First-principles data

| Crystal | Space group | Method | Remark | Result |
|---|---|---|---|---|
| strontium lithium silver arsenide Sr$_{4}$Li$_{3}$AgAs$_{4}$ | Imm2, No. 44 | r2SCAN | - | conventional cell volume (24 atoms) 577.2 Å³ |
| intermetallic Ti$_{4}$WRu$_{3}$ | I4/mmm, No. 139 | PBEsol | - | conventional cell volume 231.3 Å³; number of atoms in the cell 16 |
| Na3AlP2 | Ibam | r2SCAN+D3(BJ)-ATM | - | conventional cell volume 521.7 Å³; number of formula units Z 4 |
| cadmium(II) sulfate | Cmcm, No. 63 | r2SCAN | - | conventional cell volume (24 atoms) 292.6 Å³ |
| intermetallic YHfZr$_{2}$ | Cmmm, No. 65 | r2SCAN | - | conventional cell volume (8 atoms) 198.2 Å³ |
| intermetallic Ni$_{3}$Ag | Pm-3m, No. 221 | PBEsol | - | conventional cell volume 47.68 Å³; number of atoms in the cell 4 |
| mercury manganese sulfide HgMnS$_{2}$ | R3m, No. 160 | r2SCAN+rVV10 | - | conventional cell volume (hexagonal axes, 12 atoms) 279.5 Å³ |
| Ba2CuTaNb2O10 | P4/mmm | r2SCAN | - | conventional cell volume (Z = 1) 254.6 Å³ |
| palladium | Fm-3m, No. 225 | r2SCAN | - | conventional cell volume 59.70 Å³; number of atoms in the cell 4 |
| Li3AgO4 | Pmmm | OFR2 | - | conventional cell volume (Z = 1) 97.22 Å³; volume per atom 12.15 Å³ |
| silver tantalum selenide AgTaSe$_{3}$ | Cmcm, No. 63 | PET-OMat-S (machine-learned potential) | - | conventional cell volume (20 atoms) 434.4 Å³; volume per atom 21.72 Å³ |
| potassium sodium nickel fluoride KNaNiF$_{4}$ | Fmm2, No. 42 | SevenNet-l3i5+D3(BJ) (machine-learned potential) | - | conventional cell volume 399.5 Å³; number of formula units Z 4 |
| bcc iron | Im-3m, No. 229 | r2SCAN | - | conventional cell volume 23.45 Å³; number of atoms in the cell 2 |
| cubic cesium silver indium chloride | - | SevenNet-0+D3(BJ) (machine-learned potential) | - | conventional cell volume 1167 Å³; number of atoms in the cell 40; volume per atom 29.18 Å³ |
| NiRuAl2 | Fm-3m | r2SCAN | - | conventional cell volume 199.8 Å³; number of atoms in the cell 16 |
| copper zinc gallium selenide CuZn$_{2}$GaSe$_{4}$ | Pmn2$_{1}$, No. 31 | r2SCAN+rVV10 | - | conventional cell volume (Z = 2) 351.8 Å³ |
| TlFeP$_{3}$O$_{9}$ | P1, No. 1 | r2SCAN+U | - | conventional cell volume 223.7 Å³; number of formula units Z 1 |
| intermetallic Hf$_{2}$Co$_{2}$Pt | P4/mbm, No. 127 | AM05 | - | conventional cell volume 148.6 Å³; number of formula units Z 2 |
| Mg3Zr2 | R-3m | HISS | - | conventional cell volume (hexagonal axes) 354.9 Å³; number of formula units Z 3 |
| Sc4Te4Se | C2/m | MACE-MPA-0 (machine-learned potential) | - | conventional cell volume (Z = 2) 477.5 Å³; volume per atom 26.53 Å³ |
| rock-salt VH | Fm-3m | r2SCAN | - | conventional cell volume 60.32 Å³; number of formula units Z 4; volume per atom 7.540 Å³ |
| Cu4In3Sn3Sb2 | R3m | PBEsol | - | conventional cell volume (hexagonal axes, 36 atoms) 775.4 Å³ |
| Mn2RuBe | F-43m | r2SCAN | - | conventional cell volume 194.6 Å³; number of formula units Z 4; volume per atom 12.16 Å³ |
| cubic SRO | - | r2SCAN | doubtful | conventional cell volume 61.42 Å³; number of formula units Z 1 |